First-principles data

CdAgO2 [P-1, triclinic]
functional: HSE06 hybrid DFT
total spin moment per formula unit: 0.00 μB

PtPd5Ti6 [Immm, orthorhombic]
functional: r2SCAN meta-GGA
magnetic moment: 0.00 μB per formula unit

Sc(SeO3)Cl [Pnma]
functional: r2SCAN+rVV10
total magnetic moment per formula unit: 0.00 μB

CdMg5O6 [C2/m, monoclinic]
functional: r2SCAN meta-GGA
total spin moment per formula unit: 0.00 μB

half-Heusler SnAuEr [F-43m, cubic]
functional: r2SCAN+SOC
remark: other calculations of this phase find no net moment
net moment: 2.84 μB per formula unit

SnCuHf [P63mc, hexagonal]
functional: r2SCAN meta-GGA
net magnetic moment: 0.00 μB per formula unit

NiPdCo4 [P-6m2, hexagonal]
functional: HSEsol
remark: another spin order may be lower
total magnetic moment: 9.01 μB/formula unit

BaB2O3F2 [Pnc2, orthorhombic]
functional: DFT (PBE)
magnetic moment: 0.00 μB per formula unit